[r2SCAN] rhombohedral Ac₆ReO₁₂ (space group R3̄, rhombohedral): distance between the nearest rhenium and oxygen atoms = 1.95 Å, distance between the nearest actinium and oxygen atoms = 2.42 Å
[r²SCAN+rVV10] monoclinic TaBr₅ (space group C2/m, monoclinic): distance between the nearest tantalum and bromine atoms = 2.42 Å
[r²SCAN+rVV10] Zn4(P2S6)3 (space group C2/m): distance between the nearest phosphorus and sulfur atoms = 2.00 Å, distance between the nearest zinc and sulfur atoms = 2.32 Å
[r2SCAN] tetragonal VPd₆Ag (space group P4/mmm, tetragonal): distance between nearest palladium atoms = 2.70 Å, distance between the nearest vanadium and palladium atoms = 2.70 Å, distance between the nearest palladium and silver atoms = 2.76 Å
[r2SCAN] YAuOSe (space group P4/nmm): distance between the nearest yttrium and oxygen atoms = 2.25 Å, distance between nearest gold atoms = 2.77 Å, distance between the nearest gold and selenium atoms = 2.85 Å
[r2SCAN] monoclinic RbNaAgF₆ (space group C2, monoclinic): distance between the nearest silver and fluorine atoms = 1.92 Å, distance between the nearest sodium and fluorine atoms = 2.24 Å, distance between the nearest rubidium and fluorine atoms = 2.77 Å
[r²SCAN+rVV10] rhombohedral C₆H₁₈B₃Cl₆N₃Si₃ (space group R3c, rhombohedral): distance between the nearest nitrogen and hydrogen atoms = 1.01 Å, distance between the nearest hydrogen and carbon atoms = 1.09 Å, distance between the nearest nitrogen and boron atoms = 1.43 Å, distance between the nearest silicon and carbon atoms = 1.84 Å, distance between the nearest silicon and chlorine atoms = 2.07 Å
[r2SCAN] Mg4VPt15 (space group P4/mmm): distance between nearest platinum atoms = 2.72 Å, distance between the nearest vanadium and platinum atoms = 2.72 Å, distance between the nearest magnesium and platinum atoms = 2.76 Å
[r²SCAN+rVV10] orthorhombic RbGdHgS₃ (space group Cmcm, orthorhombic): distance between the nearest mercury and sulfur atoms = 2.46 Å, distance between the nearest gadolinium and sulfur atoms = 2.81 Å, distance between the nearest rubidium and sulfur atoms = 3.31 Å
[r2SCAN] NbNi5Zn2 (space group I4/mmm): distance between the nearest nickel and zinc atoms = 2.50 Å, distance between the nearest niobium and nickel atoms = 2.55 Å, distance between nearest nickel atoms = 2.55 Å
[r2SCAN] hexagonal La₃Ni₃Bi (space group P6₃/m, hexagonal): distance between nearest nickel atoms = 2.43 Å, distance between the nearest lanthanum and nickel atoms = 2.82 Å, distance between the nearest lanthanum and bismuth atoms = 3.49 Å
[r2SCAN] rhombohedral Na₂Mg₃Cl₈ (space group R3̄m, rhombohedral): distance between the nearest magnesium and chlorine atoms = 2.51 Å, distance between the nearest sodium and chlorine atoms = 2.79 Å
[r²SCAN+U] monoclinic Bi₂NiTcO₆ (space group P2₁/c, monoclinic): distance between the nearest technetium and oxygen atoms = 2.02 Å, distance between the nearest nickel and oxygen atoms = 2.08 Å, distance between the nearest bismuth and oxygen atoms = 2.25 Å
[r2SCAN] orthorhombic Ce₃NiSi₃ (space group Imm2, orthorhombic): distance between the nearest nickel and silicon atoms = 2.25 Å, distance between nearest silicon atoms = 2.46 Å, distance between the nearest cerium and nickel atoms = 2.96 Å, distance between the nearest cerium and silicon atoms = 3.06 Å
[r2SCAN] orthorhombic Cu₈SiS₆ (space group Pmn2₁, orthorhombic): distance between the nearest silicon and sulfur atoms = 2.10 Å, distance between the nearest copper and sulfur atoms = 2.22 Å
[r²SCAN+rVV10] trigonal LiGeSbTe₃ (space group P3m1, trigonal): distance between the nearest germanium and tellurium atoms = 2.88 Å, distance between the nearest lithium and tellurium atoms = 2.96 Å, distance between the nearest antimony and tellurium atoms = 3.05 Å
[r²SCAN+rVV10] monoclinic Tl₂UNpS₆ (space group P2₁/c, monoclinic): distance between the nearest uranium and sulfur atoms = 2.54 Å, distance between the nearest neptunium and sulfur atoms = 2.66 Å, distance between the nearest thallium and sulfur atoms = 3.15 Å
[r2SCAN] Sr2O(SO4) (space group C2/m): distance between the nearest sulfur and oxygen atoms = 1.47 Å, distance between the nearest strontium and oxygen atoms = 2.27 Å
[r²SCAN+U] monoclinic CuFeCm₂O₆ (space group P2₁/c, monoclinic): distance between the nearest iron and oxygen atoms = 1.98 Å, distance between the nearest copper and oxygen atoms = 2.00 Å, closest curium–oxygen separation = 2.33 Å
[r2SCAN] Sr2AuZn3Ge4 (space group P-4m2): distance between the nearest zinc and germanium atoms = 2.48 Å, distance between the nearest gold and germanium atoms = 2.63 Å, distance between the nearest strontium and germanium atoms = 3.33 Å
[r2SCAN] tetragonal Fe₂GaAl (space group P4/mmm, tetragonal): distance between nearest aluminum atoms = 2.62 Å, distance between nearest iron atoms = 2.62 Å, distance between nearest gallium atoms = 2.62 Å
[r2SCAN] La2Pd3GaSn4 (space group P-4m2): distance between the nearest palladium and tin atoms = 2.60 Å, distance between the nearest gallium and tin atoms = 2.73 Å, distance between the nearest lanthanum and tin atoms = 3.45 Å
[r2SCAN] rhombohedral Y₄IrPd₂ (space group R3̄m, rhombohedral): distance between the nearest yttrium and iridium atoms = 2.96 Å, distance between the nearest yttrium and palladium atoms = 2.96 Å
[r2SCAN] CrPd2Au (space group P4/mmm): distance between the nearest chromium and palladium atoms = 2.78 Å, distance between the nearest palladium and gold atoms = 2.78 Å
[r2SCAN] La3Mg4Al2 (space group C2/m): distance between the nearest magnesium and aluminum atoms = 2.81 Å, distance between nearest magnesium atoms = 2.94 Å, distance between the nearest lanthanum and aluminum atoms = 3.18 Å
[r2SCAN] monoclinic MnTi₄S₈ (space group C2/m, monoclinic): distance between the nearest titanium and sulfur atoms = 2.40 Å, distance between the nearest manganese and sulfur atoms = 2.51 Å
[r2SCAN] Co2Ni (space group C2/m): distance between nearest nickel atoms = 2.44 Å, distance between nearest cobalt atoms = 2.46 Å
[r2SCAN] hexagonal LiB (space group P6₃/mmc, hexagonal): distance between nearest boron atoms = 1.55 Å, distance between the nearest lithium and boron atoms = 2.32 Å
[r²SCAN+U] MgMnGaO4 (space group P4122): distance between the nearest manganese and oxygen atoms = 1.93 Å, distance between the nearest gallium and oxygen atoms = 1.94 Å, distance between the nearest magnesium and oxygen atoms = 1.96 Å
[r2SCAN] rhombohedral Cs₂PbZr₃O₈ (space group R3m, rhombohedral): distance between the nearest zirconium and oxygen atoms = 2.03 Å, distance between the nearest lead and oxygen atoms = 2.22 Å, distance between the nearest cesium and oxygen atoms = 2.81 Å
[r2SCAN] hexagonal Hf₂Al₃C₄ (space group P6₃/mmc, hexagonal): distance between the nearest aluminum and carbon atoms = 1.92 Å, distance between the nearest hafnium and carbon atoms = 2.30 Å
[r²SCAN+U] monoclinic Ca₂MnTiO₆ (space group P2₁/c, monoclinic): distance between the nearest manganese and oxygen atoms = 1.90 Å, distance between the nearest titanium and oxygen atoms = 1.95 Å, distance between the nearest calcium and oxygen atoms = 2.34 Å